With DFT (PBEsol), we obtain for Ni2MnAs [P4/mmm] a cell volume of 46.38 Å³ and a number of formula units Z of 1.
Calculations on cubic BN with MACE-MPA-0+D3(BJ) (machine-learned potential) yield a cell volume of 47.24 Å³ and a number of atoms in the cell of 8.
Calculations on Zr2GeSiO8 [I-4] with DFT (PBE) yield a cell volume of 250.4 Å³ and a number of formula units Z of 2.
With DFT (PBE), we obtain for BSbO4 [P6422] a cell volume (18 atoms) of 268.3 Å³.
With DFT (r2SCAN), we obtain for TlTiS2 [P63/mmc] a cell volume (8 atoms) of 182.1 Å³.
With DFT (r2SCAN), we obtain for WTaNaN4 [P4/nmm] a cell volume (14 atoms) of 183.8 Å³.
Calculations on CuCoS2 [R-3m] with MACE-MPA-0 (machine-learned potential) yield a cell volume (hexagonal axes, Z = 3) of 192.1 Å³.
Calculations on Au3PSe4 [I-42m] with DFT (PBEsol) yield a cell volume of 386.7 Å³ and a number of formula units Z of 2.
With DFT (r2SCAN), we obtain for Zn2IrNi [Fm-3m] a cell volume of 202.9 Å³, a number of formula units Z of 4 and a volume per atom of 12.68 Å³.
Calculations on In3BO6 [Pnma] with hybrid DFT (HSE06) yield a cell volume (40 atoms) of 463.6 Å³.
With rev-vdW-DF2, we obtain for MoWSb2I2 [P-6m2] a cell volume of 143.7 Å³, a number of formula units Z of 1 and a volume per atom of 23.95 Å³.
With hybrid DFT (HSE06), we obtain for Ta5Sr3O15 [P4/mbm] a cell volume (Z = 2) of 611.8 Å³ and a volume per atom of 13.30 Å³.
Calculations on Pd2I5Br [Fdd2] with r2SCAN+rVV10 yield a cell volume of 1953 Å³ and a number of formula units Z of 8.
Calculations on Ca6Mg5Ga [Immm] with DFT (r2SCAN) yield a cell volume (24 atoms) of 716.4 Å³.
With DFT (r2SCAN), we obtain for Rh2S3 [R-3] a cell volume (hexagonal axes, Z = 6) of 521.1 Å³ and a volume per atom of 17.37 Å³.
Calculations on CdCuGe2O6 [C2/c] with r2SCAN+U yield a cell volume (Z = 4) of 513.2 Å³.
With DFT (r2SCAN), we obtain for Ta2LaLiO7 [I-4m2] a cell volume (22 atoms) of 297.0 Å³.
Calculations on rock-salt AgCl [Fm-3m] with MS2 yield a cell volume of 170.0 Å³, a number of atoms in the cell of 8 and a volume per atom of 21.25 Å³.
Calculations on CdMgCs4Si2 [C2/m] with PET-MAD-S 1.6+D3(BJ) (machine-learned potential) yield a cell volume of 645.6 Å³ and a number of atoms in the cell of 16.
Calculations on BeOs3Ta3Si2 [P-62m] with DFT (r2SCAN) yield a cell volume of 125.7 Å³, a number of formula units Z of 1 and a volume per atom of 13.97 Å³.
With DFT (r2SCAN), we obtain for AlIrSi [Amm2] a cell volume (Z = 6) of 260.8 Å³ and a volume per atom of 14.49 Å³.
Calculations on Rb3MoSe4 [I-43m] with DFT (PBEsol) yield a cell volume (Z = 2) of 545.9 Å³.
Calculations on spinel FeCr2S4 [Fd-3m] with rev-vdW-DF2 yield a cell volume of 949.2 Å³ and a number of formula units Z of 8.
Calculations on CuCrVSe4 [Imma] with r2SCAN+rVV10 yield a cell volume of 552.4 Å³ and a number of formula units Z of 4.
Calculations on Rh5CdGa4 [P4/mmm] with DFT (r2SCAN) yield a cell volume (Z = 1) of 140.8 Å³ and a volume per atom of 14.08 Å³.
With SevenNet-0 (machine-learned potential), we obtain for Pb2GeSi3C3Sn3 [Cm] a cell volume of 539.0 Å³, a number of atoms in the cell of 24 and a volume per atom of 22.46 Å³.
With hybrid DFT (HSE06), we obtain for Ag5Sn [P2/m] a cell volume of 111.5 Å³ and a number of atoms in the cell of 6.
Calculations on K2TeI6 [R-3] with DFT (LDA) yield a cell volume (hexagonal axes) of 1045 Å³ and a number of atoms in the cell of 27.
With PET-OMat-S (machine-learned potential), we obtain for Al2Ga3P3Sb2 [Imm2] a cell volume of 482.2 Å³ and a number of atoms in the cell of 20.
With DFT (r2SCAN), we obtain for GaMnSi [Cmmm] a cell volume of 171.2 Å³ and a number of formula units Z of 4.
With DFT (r2SCAN), we obtain for AlFe2LiSi2 [P4mm] a cell volume of 81.72 Å³ and a number of atoms in the cell of 6.
Calculations on Li4H8O4IBr2Cl [Pm] with DFT (PBEsol) yield a cell volume (Z = 1) of 250.8 Å³ and a volume per atom of 12.54 Å³.